r2SCAN+U run on monoclinic BaCo2Cs2O6 [C2/m] finished: VB1–VB2 splitting in the spin channel of the VBM = 0.89 eV
r2SCAN run on triclinic Mg2N4SiZn2 [P-1], spin polarization neglected finished: mass density = 4.31 g/cc, crystal binding energy relative to isolated atoms = 4.02 eV atom⁻¹
r2SCAN run on ε-Au3In finished: Au 5d electron count per atom (filled states) = 9.7, occupied Au 5d band centre relative to EF = -4.65 eV, In 5s electron count per atom (filled states) = 1.3, occupied In 5s band centre relative to EF = -6.21 eV, In 5p electron count per atom (filled states) = 2.4, occupied In 5p band centre relative to EF = -4.17 eV
r2SCAN run on Ta5Ir4Pd [P4/mmm] finished: Fermi-level density of states g(EF) in the presence of SOC = 0.71 per eV per atom
r2SCAN run on Ta2NbAlB8 [P6/mmm] finished: imaginary part of the dielectric constant due to interband transitions at 0.5 eV = 85, imaginary part of the dielectric constant due to interband transitions at 0.75 eV = 46, imaginary part of the dielectric constant due to interband transitions at 1 eV = 31, imaginary part of the dielectric constant due to interband transitions at 1.25 eV = 25, imaginary part of the dielectric constant due to interband transitions at 1.5 eV = 29, imaginary part of the dielectric constant due to interband transitions at 2 eV = 19
HSE06 run on SrMo(PO4)2 [P-1] finished: calculated VBM–CBM gap = 2.48 eV
r2SCAN+SOC run on hexagonal Nb3S6V [P6_322] finished: orbital moment of V for c-axis magnetisation = -0.023 μB, mL(V) with spins along the a direction = -0.018 μB
PBEsol+SOC run on W3Mo [I4/mmm] finished: ρa(300 K) = 5.9 μΩ-cm, resistivity parallel to c at room temperature = 6.7 μΩ-cm
r2SCAN+rVV10 run on Pm-3m HoRh(110)/P6_3mc CdS(11-20) stack (remark: this method failed a lab check: work of separation) finished: work of interfacial separation = 1.86 J/m2
r2SCAN+rVV10 run on monolayer α-In2Se3 (tetrahedral In down) on Pt(110) (remark: the sheet didn't stay whole) finished: energy per unit area to separate the interface into unrelaxed slabs = 1.90 J/m2, interface distance d = 2.12 Å, WF of the contact = 5.31 eV
r2SCAN+U run on triclinic O8Sc2V3 [P-1] finished: highest lattice vibrational frequency = 771 1/cm, maximum ωLO(Γ) = 771 1/cm, average phonon frequency ⟨ω⟩ = 385 1/cm, Debye temperature θD from the average phonon frequency = 739 K, largest frequency gap in the phonon band structure = 0 1/cm, energy of zero-point lattice vibrations = 71.6 meV/atom
r2SCAN run on Pd7InS2 [I4/mmm] finished: S 3p electron count per atom (filled states) = 4.4, occupied S 3p band centre relative to EF = -5.93 eV
r2SCAN run on PtAuZn2 [Cmmm] finished: D(EF) = 0.26 per eV per atom
r2SCAN+rVV10 run on monoclinic O6Pd2Sn [C2/m], T/K = 300 finished: κL,a = 32 W/m·K, κL along b = 85 W/m·K, c-axis lattice thermal conductivity = 28 W/m·K
r2SCAN+rVV10 shifted to the HSE06 gap run on triclinic NpS5Tl5 [P-1] finished: static refractive index n(0) = 3.01, high-frequency relative permittivity = 9.09, RI at 589 nm = 3.64, double refraction at long wavelengths = 0.356, Δn at 589 nm = 0.573, photon energy hν at the 1 per micron onset of direct absorption = 1.67 eV
r2SCAN+D4 run on In3Al3NP5 [P3m1] finished: average volume per atom = 21.1 Å^3/atom